Simulation summary

When Na2CdPuSe4 in P2/m is calculated with r²SCAN+rVV10, the principal EFG component V_zz at the Cd site is 2.76 ×10²¹ V/m² and the EFG asymmetry (Cd) is 0.48.
We ran r²SCAN on Ti4TaNi5Sn5 in R3m and found that its principal EFG component V_zz at the Ta site is -3.69 ×10²¹ V/m², its EFG asymmetry (Ta) is 0.00, its Ta quadrupolar coupling constant C_Q (absolute value) is 283 MHz and its position of the highest-frequency peak in the tantalum NQR spectrum is 60.6 MHz.
We ran r²SCAN on NaEuS2 in R-3m and found that its principal EFG component V_zz at the Na site is -0.05 ×10²¹ V/m², its EFG asymmetry (Na) is 0.00, its Na quadrupolar coupling constant C_Q (absolute value) is 0.130 MHz, its position of the highest-frequency peak in the sodium NQR spectrum is 0.065 MHz, its principal EFG component V_zz at the S site is 1.35 ×10²¹ V/m² and its EFG asymmetry (S) is 0.00.
When UHSeS in R3m is calculated with r²SCAN+rVV10, the principal EFG component V_zz at the S site is 1.19 ×10²¹ V/m², the EFG asymmetry (S) is 0.00, the S quadrupolar coupling constant C_Q (absolute value) is 2.00 MHz and the position of the highest-frequency peak in the sulfur NQR spectrum is 0.998 MHz.
We ran r²SCAN on ordered Hf0.75Ti0.25 in Pmm2 and found that its principal EFG component V_zz at the Ti site is 1.42 ×10²¹ V/m², its EFG asymmetry (Ti) is 0.27, its Ti quadrupolar coupling constant C_Q (absolute value) is 8.47 MHz and its position of the highest-frequency peak in the titanium NQR spectrum is 1.80 MHz.
We ran r²SCAN on Na4PdP2S8 in P-1 and found that its principal EFG component V_zz at the P site is 1.80 ×10²¹ V/m² and its EFG asymmetry (P) is 0.40.
When La3Zn4Sn2 in C2/m is calculated with r²SCAN, the principal EFG component V_zz at the Sn site is -8.44 ×10²¹ V/m² and the EFG asymmetry (Sn) is 0.23.
When Li8OBr3Cl3 in R-3m is calculated with r²SCAN, the principal EFG component V_zz at the O site is -0.40 ×10²¹ V/m², the EFG asymmetry (O) is 0.00, the O quadrupolar coupling constant C_Q (absolute value) is 0.245 MHz, the position of the highest-frequency peak in the oxygen NQR spectrum is 0.074 MHz, the principal EFG component V_zz at the Br site is 8.00 ×10²¹ V/m² and the EFG asymmetry (Br) is 0.06.
When La2MgNiO6 in R-3 is calculated with r²SCAN+U, the principal EFG component V_zz at the La site is 5.05 ×10²¹ V/m², the EFG asymmetry (La) is 0.00, the La quadrupolar coupling constant C_Q (absolute value) is 25.1 MHz, the position of the highest-frequency peak in the lanthanum NQR spectrum is 5.39 MHz, the principal EFG component V_zz at the Mg site is 0.22 ×10²¹ V/m² and the EFG asymmetry (Mg) is 0.00.
We ran r²SCAN on Ba3Zn3Ga in C2/m and found that its principal EFG component V_zz at the Ga site is -2.70 ×10²¹ V/m², its EFG asymmetry (Ga) is 0.25, its Ga quadrupolar coupling constant C_Q (absolute value) is 11.2 MHz and its position of the highest-frequency peak in the gallium NQR spectrum is 5.64 MHz.
When Pb2(C2O4)Cl2 in C2/m is calculated with r²SCAN, the principal EFG component V_zz at the Pb site is -15.3 ×10²¹ V/m², the EFG asymmetry (Pb) is 0.46, the principal EFG component V_zz at the C site is 3.79 ×10²¹ V/m², the EFG asymmetry (C) is 0.30, the principal EFG component V_zz at the O site is -12.1 ×10²¹ V/m² and the EFG asymmetry (O) is 0.55.
When C12H12BBrCdN8 in P4/n is calculated with r²SCAN+rVV10, the principal EFG component V_zz at the Br site is 17.2 ×10²¹ V/m², the EFG asymmetry (Br) is 0.00, the Br quadrupolar coupling constant C_Q (absolute value) is 128 MHz and the position of the highest-frequency peak in the bromine NQR spectrum is 64.1 MHz.
When SrAsSe3 in P2_1/c is calculated with r²SCAN+rVV10, the principal EFG component V_zz at the Sr site is -2.40 ×10²¹ V/m², the EFG asymmetry (Sr) is 0.42, the Sr quadrupolar coupling constant C_Q (absolute value) is 17.7 MHz, the position of the highest-frequency peak in the strontium NQR spectrum is 2.90 MHz, the principal EFG component V_zz at the As site is -1.04 ×10²¹ V/m² and the EFG asymmetry (As) is 0.86.
We ran r²SCAN on Ca2CoAuN in P4/mmm and found that its principal EFG component V_zz at the Ca site is -4.41 ×10²¹ V/m², its EFG asymmetry (Ca) is 0.10, its Ca quadrupolar coupling constant C_Q (absolute value) is 4.35 MHz, its position of the highest-frequency peak in the calcium NQR spectrum is 0.931 MHz and its EFG asymmetry (Co) is 0.00.
When orthorhombic gadolinium aluminate is calculated with r²SCAN, the principal EFG component V_zz at the Gd site is -13.3 ×10²¹ V/m², the EFG asymmetry (Gd) is 0.42, the Gd quadrupolar coupling constant C_Q (absolute value) is 409 MHz, the position of the highest-frequency peak in the gadolinium NQR spectrum is 210 MHz, the principal EFG component V_zz at the Al site is 0.166 ×10²¹ V/m² and the EFG asymmetry (Al) is 0.95.
We ran r²SCAN on HfZrPd2Cu2Al2 in P-4m2 and found that its principal EFG component V_zz at the Hf site is 1.48 ×10²¹ V/m², its EFG asymmetry (Hf) is 0.00, its Hf quadrupolar coupling constant C_Q (absolute value) is 121 MHz, its position of the highest-frequency peak in the hafnium NQR spectrum is 25.9 MHz, its principal EFG component V_zz at the Zr site is -0.47 ×10²¹ V/m² and its EFG asymmetry (Zr) is 0.00.
We ran r²SCAN on Cs6PbF8 in R-3 and found that its principal EFG component V_zz at the Cs site is 3.94 ×10²¹ V/m², its EFG asymmetry (Cs) is 0.86, its Cs quadrupolar coupling constant C_Q (absolute value) is 0.327 MHz, its position of the highest-frequency peak in the cesium NQR spectrum is 0.064 MHz, its principal EFG component V_zz at the Pb site is 0.24 ×10²¹ V/m² and its EFG asymmetry (Pb) is 0.00.
We ran r²SCAN on AgZnGaAl2 in P2_1/m and found that its principal EFG component V_zz at the Ga site is -3.27 ×10²¹ V/m², its EFG asymmetry (Ga) is 0.74, its Ga quadrupolar coupling constant C_Q (absolute value) is 13.5 MHz and its position of the highest-frequency peak in the gallium NQR spectrum is 7.35 MHz.
We ran r²SCAN on NaAg2InF8 in I422 and found that its principal EFG component V_zz at the Na site is 0.63 ×10²¹ V/m², its EFG asymmetry (Na) is 0.00, its Na quadrupolar coupling constant C_Q (absolute value) is 1.58 MHz, its position of the highest-frequency peak in the sodium NQR spectrum is 0.789 MHz, its principal EFG component V_zz at the Ag site is -13.3 ×10²¹ V/m² and its EFG asymmetry (Ag) is 0.01.
When AgCuZnF6 in C2/c is calculated with r²SCAN+U, the principal EFG component V_zz at the Zn site is 1.99 ×10²¹ V/m², the EFG asymmetry (Zn) is 0.94, the Zn quadrupolar coupling constant C_Q (absolute value) is 5.86 MHz and the position of the highest-frequency peak in the zinc NQR spectrum is 1.57 MHz.
We ran r²SCAN+rVV10 on La3NTe3 in C2/m and found that its principal EFG component V_zz at the N site is 1.23 ×10²¹ V/m², its EFG asymmetry (N) is 0.48, its N quadrupolar coupling constant C_Q (absolute value) is 0.609 MHz and its position of the highest-frequency peak in the nitrogen NQR spectrum is 0.530 MHz.
When BaAgScTe3 in P21/m is calculated with r²SCAN+rVV10, the principal EFG component V_zz at the Sc site is -1.17 ×10²¹ V/m², the EFG asymmetry (Sc) is 0.51, the Sc quadrupolar coupling constant C_Q (absolute value) is 6.21 MHz and the position of the highest-frequency peak in the scandium NQR spectrum is 1.29 MHz.
We ran r²SCAN+rVV10 on CaSc4Sb5 in Immm and found that its principal EFG component V_zz at the Ca site is -1.50 ×10²¹ V/m², its EFG asymmetry (Ca) is 0.04, its Ca quadrupolar coupling constant C_Q (absolute value) is 1.48 MHz and its position of the highest-frequency peak in the calcium NQR spectrum is 0.316 MHz.
We ran r²SCAN on Hf2ZrNi4As4 in Pm and found that its principal EFG component V_zz at the Zr site is -3.55 ×10²¹ V/m², its EFG asymmetry (Zr) is 0.20, its Zr quadrupolar coupling constant C_Q (absolute value) is 15.1 MHz and its position of the highest-frequency peak in the zirconium NQR spectrum is 4.49 MHz.
When NdCoSi in P4/nmm is calculated with r²SCAN, the principal EFG component V_zz at the Co site is -4.92 ×10²¹ V/m², the EFG asymmetry (Co) is 0.74, the Co quadrupolar coupling constant C_Q (absolute value) is 49.9 MHz, the position of the highest-frequency peak in the cobalt NQR spectrum is 10.1 MHz, the principal EFG component V_zz at the Si site is 1.09 ×10²¹ V/m² and the EFG asymmetry (Si) is 0.31.
When Ta2Ru5SnB2 in P4/mbm is calculated with r²SCAN, the principal EFG component V_zz at the Ta site is 14.3 ×10²¹ V/m², the EFG asymmetry (Ta) is 0.86, the Ta quadrupolar coupling constant C_Q (absolute value) is 1096 MHz, the position of the highest-frequency peak in the tantalum NQR spectrum is 216 MHz, the principal EFG component V_zz at the Sn site is 8.15 ×10²¹ V/m² and the EFG asymmetry (Sn) is 0.00.
When UPtSn in P-62m is calculated with r²SCAN, the principal EFG component V_zz at the Sn site is 9.02 ×10²¹ V/m².
When Ruddlesden-Popper SrLa2Al2O7 is calculated with r²SCAN, the principal EFG component V_zz at the Sr site is 3.01 ×10²¹ V/m², the EFG asymmetry (Sr) is 0.00, the Sr quadrupolar coupling constant C_Q (absolute value) is 22.2 MHz, the position of the highest-frequency peak in the strontium NQR spectrum is 3.70 MHz, the principal EFG component V_zz at the La site is -12.2 ×10²¹ V/m² and the EFG asymmetry (La) is 0.00.
When Cs2RbAuF6 in Fm-3m is calculated with r²SCAN, the principal EFG component V_zz at the F site is 12.7 ×10²¹ V/m² and the EFG asymmetry (F) is 0.00.
We ran r²SCAN on LaZn11 in I4_1/amd and found that its principal EFG component V_zz at the La site is -0.92 ×10²¹ V/m², its EFG asymmetry (La) is 0.00, its La quadrupolar coupling constant C_Q (absolute value) is 4.56 MHz and its position of the highest-frequency peak in the lanthanum NQR spectrum is 0.978 MHz.
We ran r²SCAN on Sc2ZnAl5 in Pbam and found that its principal EFG component V_zz at the Sc site is 0.10 ×10²¹ V/m², its EFG asymmetry (Sc) is 0.13, its Sc quadrupolar coupling constant C_Q (absolute value) is 0.550 MHz, its position of the highest-frequency peak in the scandium NQR spectrum is 0.118 MHz, its principal EFG component V_zz at the Zn site is 2.74 ×10²¹ V/m² and its EFG asymmetry (Zn) is 0.04.
We ran r²SCAN+rVV10 on BaCu2BiSb in P4/nmm and found that its principal EFG component V_zz at the Ba site is 3.32 ×10²¹ V/m², its EFG asymmetry (Ba) is 0.00, its Ba quadrupolar coupling constant C_Q (absolute value) is 18.9 MHz, its position of the highest-frequency peak in the barium NQR spectrum is 9.47 MHz, its principal EFG component V_zz at the Bi site is -65.4 ×10²¹ V/m² and its EFG asymmetry (Bi) is 0.00.